Calculated properties

With hybrid DFT (HSE06), we obtain for Cl1 O3 Rb1 U1 (P21/m) a calculated bandgap of 3.81 eV.
Calculations on Cd2 Pb1 S3 (I-4m2) with DFT (LDA) yield a calculated bandgap of 1.09 eV.